## TmIrSn [P-62m, No. 189]
r2SCAN meta-GGA results
resistivity ρa at T = 300 K: 72 micro-ohm cm
electrical resistivity along the c axis at 300 K: 27 micro-ohm cm

## Y5HfP6 [C2/m]
r2SCAN meta-GGA results
electronic DOS at the Fermi energy: 0.16 per eV per atom